Simulation summary

1. trigonal Ba1 Li1 O4 P1 in P31c: DFT (r2SCAN) total magnetic moment per formula unit 0.00 μB
2. cubic Ba2 O6 Ru1 Ta1 in Fm-3m: DFT (PBEsol) total magnetic moment per formula unit 0.99 μB